RPBE gives Sm₂Cd₇(0001) [P3̄m1, trigonal] (remark: on (0001), C nearest to Cd, O to Cd and Sm) an energy of CO2's fragments side by side in RPBE of 0.76 eV.